Calculated properties

FePt3 in P63/mmc
functional: MACE-MPA-0 (machine-learned potential)
volume of the unit cell: 119.4 Å³
number of formula units Z: 2

Si3Ge in P-4m2
functional: GFN1-xTB (tight binding)
volume of the unit cell: 90.21 Å³
number of formula units Z: 1
volume per atom: 22.55 Å³

Ge3Si6C in Cm
functional: GGA-PBEsol
volume of the unit cell (Z = 2): 373.6 Å³

ZnO in P63mc
functional: PET-OMAD-S (machine-learned potential)
volume of the unit cell: 235.9 Å³
number of atoms in the cell: 20